DFT results

compound & symmetry & case & theory & remark & result \\
\hline
amorphous 88ZrO₂·12TiO₂ & - & - & r²SCAN+rVV10 & a learned potential made the glass & density 5.298 g/cm³; Young's modulus E 140.558 GPa; average coordination number of the cations 6.429; average nearest-neighbor bond length 2.114 angstrom; energy of formation ΔEf -3.617 eV per atom \\
MgYZnGe₂ & P3m1 & - & r2SCAN & - & density 5.007 g/cm³; ⟨dNN⟩ 2.673 angstrom; unit cell dimension a 4.248 angstrom; c-axis length 6.873 angstrom; ⟨d⟩ from the Zn site to its 4 NNs 2.625 angstrom \\
wurtzite GaN & P6₃mc & F–S complex (Fᵢ–S_N) & r2SCAN & - & metastable E(1+/0) - E_VBM -0.48 eV \\
Sc₃RhZn₃Ge₂ & P6̄2m & - & r2SCAN & - & avg. Im ε_inter for λ from 800 to 2500 nm 30 \\
SrTiSi2O7 & C2 & - & r2SCAN & - & bulk modulus 147 GPa \\
CaCePt₂As₂ & P3̄m1 & - & r2SCAN & - & main component Vzz of the EFG tensor at Ca -0.37 ×10²¹ V/m²; EFG asymmetry parameter η at the Ca site 0.00; magnitude of the Ca quadrupole coupling constant 0.368 MHz; position of the highest-frequency peak in the calcium NQR spectrum 0.079 MHz; main component Vzz of the EFG tensor at As -11.8 ×10²¹ V/m²; EFG asymmetry parameter η at the As site 0.00 \\
(112̄0) CuInO₃ surface & R3m & 5.1 Å film & PBEsol+DMFT & - & maximum long-time d-shell magnetic moment in the paramagnetic phase 0.017 μ_B; maximum instantaneous local moment of a d shell 0.884 μ_B \\
La₃Ga₁₁ & Immm & - & r2SCAN & - & La 5d contribution to N(EF) in states per eV per La atom 0.31; La 4f contribution to N(EF) in states per eV per La atom 0.11; Ga 4s contribution to N(EF) in states per eV per Ga atom 0.053; Ga 4p contribution to N(EF) in states per eV per Ga atom 0.16 \\
CoPtFe₆ & P6̄m2 & - & r2SCAN & not the ground state & V/N 13 Å³ per atom \\
augelite Al₂(PO₄)(OH)₃ & - & - & HSE06 & - & calculated min. direct gap 7.40 eV; calculated Eg (with SOC) 7.40 eV \\
Ca₅AgGa₄ & P4/mmm & - & r2SCAN & - & worst-axis ρ0λ 16.9 ×10⁻¹⁶ Ω m² \\
Ru₅Ir₇ & Cm & - & r2SCAN & - & worst-axis ρ0λ 5.89 ×10⁻¹⁶ Ω m² \\
Ag4SnSb & P4mm & - & r2SCAN & - & worst-axis ρ0λ 19.6 ×10⁻¹⁶ Ω m² \\
CsU₂O₆ & Imma & - & r²SCAN+U & - & average electron effective mass 32.00 m_e \\
a-Ge₅Sb₃₉Se₅₆ & - & - & r²SCAN+rVV10 & a learned potential made the glass; its conductivities tend to be high & Cahill-Watson-Pohl minimum thermal conductivity at T = 300 K 0.26 W/mK; Cahill–Pohl κ_min(T → ∞) 0.27 W/mK; longitudinal sound speed cL 2.27 km s⁻¹; shear wave speed 1.21 km s⁻¹ \\
Rb₂Se₂ & P6̄2m & Sb substitutional on Se, site 4h at 1/3 2/3 0.2, in the growth that favours it most & r²SCAN+rVV10 with HSE06 band edges & - & formation energy at the VBM for charge state +1 1.94 eV; formation energy at the VBM for charge state 0 2.62 eV \\
Pd₃InAl & P2₁/m & - & r2SCAN & - & D(EF) 0.30 per eV per atom \\
ScHfZrN3 & Imm2 & - & PBEsol & - & room-temperature resistivity 11 uOhm cm \\
BaRh₂O₄ & Pmmn & - & r2SCAN & - & average electron effective mass 1.30 m_e \\
Y₂CoTiO₆ & P2₁/c & - & r²SCAN+U & - & bulk modulus 184 GPa \\
Ag₅ZnAl & Cmcm & - & r2SCAN & - & intensity reflection coefficient at 450 nm 67 %; intensity reflection coefficient at 550 nm 73 %; intensity reflection coefficient at 633 nm 73 %; intensity reflection coefficient at 650 nm 73 % \\
CuAuZnSiSe4 & I-4 & - & r2SCAN & without LO-TO splitting & highest-frequency Γ mode without LO–TO splitting 376 cm^-1 \\
MnCu5Ga2 & P4/mmm & - & r2SCAN & metallic, and in good metals electrons carry most of the heat & ratio of bulk to shear moduli (K/G) 3.36; longitudinal elastic wave velocity (vl) 4.75 km s⁻¹; S-wave velocity VS 2.19 km s⁻¹; average sound speed v_avg 2.47 km s⁻¹; TD 316 K; κ_min 0.94 W/mK \\
SrMgTiPt₂ & I4̄m2 & - & PBEsol & - & lowest q = 0 optical phonon frequency ν_opt (minus sign if imaginary) 96.39 cm^-1; phonon-induced electrical resistivity parallel to the basal plane at 300 K 49.52 uOhm cm; phonon-limited resistivity along the c axis at 300 K 69.30 uOhm cm; λ 0.346; electron mean free path (EMFP) at 300 K 3.916 nm \\